Calculated properties

Compound & Symmetry & Case & Method & Result & experimental value \\
\hline
TiO2 & P63/mmc & - & G0W0+BSE & Eb (lowest direct exciton) 1.073 eV; EX (lowest bright state) 4.655 eV; RI at 589 nm (incl. excitons) 1.868 & TiO2 (anatase, I41/amd): refractive index = 2.55 (visible); TiO2 (rutile, P42/mnm): exciton binding energy = 4 meV (1.6 K, approximate, 1s exciton peak below main edge, wavelength-modulated optical absorption) \\
β-cristobalite SiO₂ & I-42d, #122 & -2% uniaxial deformation along [110] & HSE06+BSE & Eb (lowest direct exciton) 1.307 eV; RI at 589 nm (incl. excitons) 1.543 & unstrained SiO2 (quartz, P3121): refractive index = 1.553 (at 589.3 nm, 293 K); unstrained SiO2 (α-quartz, P3121): exciton binding energy = 0.6 eV (single crystal, approximate, absorption edge minus first exciton peak) \\
Na2H4InO4Cl & P4/nmm & - & G0W0+BSE & Eb (lowest direct exciton) 1.376 eV; EX (lowest bright state) 5.120 eV; RI at 589 nm (incl. excitons) 1.640 & - \\
ilmenite-type LiNbO₃ & R-3, #148 & +2.25% uniaxial deformation along [1-100] & G0W0+BSE & Eb (lowest direct exciton) 0.973 eV; EX (lowest bright state) 5.362 eV; RI at 589 nm (incl. excitons) 2.105 & unstrained LiNbO3 (R3c): refractive index = 2.23 \\